Calculated properties

| compound | space group | functional | result |
|---|---|---|---|
| Zr3TlN | Pm-3m | r2SCAN+rVV10 | formation energy -0.9 eV/atom |
| Bi2MgTe4 | R-3m | r2SCAN+rVV10 | average electron effective mass 0.24 m_e |
| KNiCl3 | R-3 | DFT-r2SCAN | volumetric mass density 2.74 g/cm^3; cohesive energy 3.36 eV/atom |
| ThFeNi2Pt2 | Pmma | DFT-r2SCAN | net spin moment 0.6 μB/atom |
| Ba2Au3Ge5 | Ibam | a learned potential, quasi-harmonic to first order, on a structure that the potential relaxed and DFT didn't | orientationally averaged coefficient of linear thermal expansion α at 300 K from a machine-learned interatomic potential 16.6 ×10⁻⁶ K⁻¹; MLIP-predicted mode-averaged Gruneisen parameter at T = 300 K 2.09; αV KT (300 K, ML potential) 3.81 MPa/K; linear thermal expansion coefficient along the a axis at 300 K from a machine-learning potential 12.8 ×10⁻⁶ K⁻¹; αb (300 K, MLIP) 19.4 ×10⁻⁶ K⁻¹; αc (300 K, MLIP) 17.5 ×10⁻⁶ K⁻¹ |
| half-Heusler HfRhAs | - | DFT-r2SCAN | volumetric mass density 10.72 g/cm^3; cohesive energy 5.96 eV/atom |
| L12 ScAl3 | - | DFT-PBEsol | atomic volume 17 Å³ per atom |
| In3Se2S | Cm | PBEsol+D3 | directional harmonic mean hole mass ⟨1/mh*⟩⁻¹ 0.122 m_e |